{"compound": "Mn₅K₂Cl₁₂", "space_group": "C2/m", "method": "r²SCAN+U+rVV10", "cell volume V [Å³]": 911.6, "number of atoms in the cell": 38, "volume per atom [Å³]": 23.99}
{"compound": "AlGa₆As₇", "space_group": "R3m", "method": "r²SCAN", "unit-cell volume (hexagonal axes) [Å³]": 955.9, "number of formula units Z": 3, "volume per atom [Å³]": 22.76}
{"compound": "PdMgY₂O₅", "space_group": "Pc", "method": "r²SCAN", "unit cell volume (Z = 4) [Å³]": 482.4}
{"compound": "Au₂ThCsSb₂", "space_group": "P6₃/mmc", "method": "r²SCAN", "volume of the unit cell [Å³]": 380.2, "number of formula units Z": 2}
{"compound": "magnesium aluminate spinel", "space_group": "Fd3̄m", "method": "SevenNet-0 (machine-learned potential)", "cell volume (Z = 8) [Å³]": 545.5}
{"compound": "AlZnIr₂Co₂Hf₂", "space_group": "P4̄m2", "method": "r²SCAN", "unit cell volume [Å³]": 117.9, "number of formula units Z": 1}
{"compound": "Y₂C₂Te", "space_group": "Pnma", "method": "r²SCAN+rVV10", "unit cell volume (20 atoms) [Å³]": 399.0}
{"compound": "NiPt₂PdS₈", "space_group": "C2/m", "method": "rev-vdW-DF2", "unit cell volume (Z = 2) [Å³]": 458.0, "volume per atom [Å³]": 19.08}
{"compound": "In₄SbSe₃", "space_group": "I4/mmm", "method": "r²SCAN+rVV10", "volume of the unit cell [Å³]": 406.2, "number of atoms in the cell": 16}
{"compound": "Mn4VFeGe2N2", "space_group": "I422", "method": "PET-OMat-S (machine-learned potential)", "unit cell volume (Z = 2) [Å³]": 222.6, "volume per atom [Å³]": 11.13}
{"compound": "rock-salt ScSe", "space_group": "Fm-3m", "method": "r²SCAN", "cell volume (Z = 4) [Å³]": 162.9}
{"compound": "PtCeSi", "space_group": "I4₁md", "method": "HSE", "cell volume (Z = 4) [Å³]": 242.1}